Calculations on the V_Al^{0} defect in Ni13Pd2Al4Si (space group P4/m) (under aluminum-rich conditions) with DFT (r2SCAN) yield a defect formation energy of 3.35 eV.
With r2SCAN+rVV10, we obtain for HgCdS2 (space group Pmn21) a mean Bader charge on mercury atoms of 0.60 e, a mean Bader charge on cadmium atoms of 0.94 e and a mean Bader charge on sulfur atoms of -0.77 e.
With DFT-PBEsol, we obtain for Fr2AgCl5 (space group P4/mmm) a second-order elastic constant C33 of 28.34 GPa, a second-order elastic constant C44 of 8.41 GPa, a polycrystalline Poisson's ratio ν (Hill average) of 0.254, a speed of sound (longitudinal, polycrystalline) of 2.142 km s⁻¹, a transverse acoustic velocity vT in polycrystalline form of 1.231 km s⁻¹ and a Debye temperature derived from elastic moduli of 126.2 K.
Calculations on conduction-band electrons in ordered Cd0.5Zn0.5S (space group Pna2_1) with HSE06 with spin–orbit coupling yield a thermopower at 900 K for a doping level of 1e+18 cm⁻³ of -426 uV/K, a thermopower at 900 K for a doping level of 1e+19 cm⁻³ of -235 uV/K and a thermopower at 900 K for a doping level of 1e+20 cm⁻³ of -85 uV/K.